Simulation summary

r2SCAN+U predicts that CuMg30NiO32 (P4/mmm) has a valence-band hole effective mass within the ab plane of 45 m0 and a hole effective mass along [001] of 0.71 m0.

DFT-PBEsol gives Sr2SbI (R-3m) a computed Eg (direct) of 1.274 eV.

r2SCAN+rVV10 gives CsUTe2F (P21/m) a net spin moment of 0.40 μB per atom.

r2SCAN+rVV10 gives InGaAs2(100) [P-4m2] [zincblende (110)] grown on Te3SeO8(001) [P-1] a work of separation W_sep of 0.23 J/m², a minimum atom–atom distance between film and substrate of 2.25 Å and an interface dipole of 0.74 eV.

MACE-MPA-0 (machine-learned potential) predicts that AgAu3Bi4O8 (R-3m) has a c44 of 11.11 GPa, a Poisson's ratio (Hill) of 0.387, a longitudinal wave speed cL in a polycrystal of 3.357 km s⁻¹, a polycrystalline transverse sound velocity of 1.441 km s⁻¹ and a Debye temperature ΘD from the average sound velocity of 182.4 K.

r2SCAN+rVV10 with HSE06 band edges predicts that 1L-α-In2Se3 (octahedral In down) in contact with TaN(110) (remark: the sheet didn't stay whole; this method failed a lab check: a barrier's change between two contacts, against spectra) has an n-SBH of -0.039 eV and a p-SBH of 1.577 eV.

DFT-r2SCAN predicts that the ScSe/Ge(110) contact has an interfacial energy γ of 0.40 J/m².

DFT-r2SCAN predicts that Li3PrAs2 (P-3m1) has a ΔHf of -1.15 eV per atom.

DFT-r2SCAN gives RbLa3Hf4Sb2Te2O24 (P1) a ρ_calc of 7.14 g/cm^3, an E_hull (compound itself excluded from the hull) of 31 meV/atom and a cohesive energy of 5.95 eV per atom.

DFT-r2SCAN predicts that V(Si)× in Mn2Ga2Si (P-3m1) (silicon chemical potential at its upper limit) has a ΔEf without atomic relaxation of 1.95 eV.

DFT-HSE06 gives V(Zn)-V(Zn) in wurtzite zinc oxide (remark: v_Zn–v_Zn(-4) may not be converged) a net spin magnetic moment ms at defect charge -4 of 0 μ_B.

DFT-r2SCAN predicts that the (11-20) surface plane of Y3PdPt2In3 (P-62m) (outermost layer half a plane of In, subsurface 2 In) has a work function Φ of 3.96 eV.

DFT-r2SCAN predicts that the (2 0 -1) surface plane of Ni2CoSe4 (C2/m) (outermost layer Se, subsurface Ni) has a surface energy γ of 0.31 J/m².

CHGNet 0.3.0 (machine-learned potential) predicts that CdSnS2 (C2/m) (ε_biax = -1.2% in the (001) plane) (remark: without LO-TO splitting) has a highest phonon wavenumber at q = 0 (without LO–TO splitting) of 194 1/cm.

DFT-r2SCAN predicts that the (10-10) surface plane of BaLa3 (R-3m) (10.8 Å thick layer) has a work function Φ of 2.61 eV.

DFT-PBEsol gives SrMg4Ge3 (P4/mmm) a mean atomic volume of 22.4 Å^3/atom.

r2SCAN+rVV10 gives the (01-18) surface of La4Mg3Sn (R-3m) a surface energy γ of 0.94 J/m².

r2SCAN+rVV10 with HSE06 band edges predicts that the Cu2ZnSnS4(100) [I-4]/ZnS(100) [F-43m] heterojunction has a valence-band edge of Cu2ZnSnS4 above that of ZnS of 0.95 eV and a conduction-band edge of Cu2ZnSnS4 above that of ZnS of -1.13 eV.

DFT-r2SCAN gives Sc5InGe2 (I4/mcm) a C_abs/V of a small sphere in water (400–700 nm) of 19 μm²/μm³ and a C_abs/V of a small sphere in water (700–1350 nm) of 6.2 μm²/μm³.

r2SCAN+U gives Sr2Ca6Mn7FeO24 (Amm2) a net spin moment of 0.18 μB per atom.

DFT-r2SCAN gives RuPt2Al4 (R-3m) a DOS at EF of 0.24 per eV per atom.

HSE06+SOC predicts that AgAuTeSe3 (P21/m) has a S_undoped(300 K) with DOS scattering of -26 μV K⁻¹, a S_undoped(600 K) with DOS scattering of -32 μV K⁻¹ and a S_undoped(900 K) with DOS scattering of -5 μV K⁻¹.

DFT-HSE06 gives H(O) in melt-quenched amorphous Sn33.33O66.67 (at.%) (⟨…⟩ over sites) (remark: this method missed its lab check; a learned potential made the glass; only 1 of 6 sites gave a value) a vertical CTL (-1 → 0) vs. VBM of 1.64 eV and a vertical charge transition level below the CBM, charge -1 to 0 of 0.56 eV.

DFT-r2SCAN predicts that Sr2Au4Zn3Al (P-4m2) has a mean atoms-in-molecules (AIM) basin volume for Sr of 19.1 Å³, a mean atoms-in-molecules (AIM) basin volume for Au of 29.2 Å³, a mean atoms-in-molecules (AIM) basin volume for Zn of 15.6 Å³ and a mean atoms-in-molecules (AIM) basin volume for Al of 11.0 Å³.

PET-OMAD-S (machine-learned potential) predicts that As(Se) (site 1 of 3) in TaSn2S3Se3 (P3m1) (1 out of 12) (remark: doubtful: it includes the strain energy of another functional's geometry) has a substitution energy E_sub of 1.47 eV.

r2SCAN+D3(BJ) gives AgAuAl2O4 (C2) a conduction-band effective mass of 0.68 m0.

r2SCAN+rVV10 gives ScGe2(010) [Cmcm] grown on InPO4(011) [Cmcm] (remark: this method failed a lab check: work of separation) a work of separation W_sep of 2.43 J/m².

DFT-r2SCAN predicts that Bi2TeO6 (Cmce) has a percent expansion of the a axis for 1% volume expansion of 0.26, a Δb/b (%) per 1% ΔV/V of 0.60 and a Δc/c (%) per 1% ΔV/V of 0.14.

r2SCAN+U gives SrCa3Cu2O6 (Cm) a ΔHf of -2.44 eV per atom.

DFT-r2SCAN gives ZrPd2Sb (P63/mmc) (lattice fixed to that of ZrNi2Sb) a bulk modulus of 314 GPa.

DFT-r2SCAN predicts that Hf3ZrN4 (P63/mmc) has a modulus of rigidity (G) of 173 GPa and an elastic modulus of 429 GPa.

r2SCAN+U+rVV10 shifted to the HSE06 gap gives V2ICl5 (P1) a n(589 nm) at 28° from the b axis of 2.01, a n (λ = 589 nm, E at 50° to c) of 2.13 and an index of refraction at 42° to the a-axis for a wavelength of 589 nm of 2.36.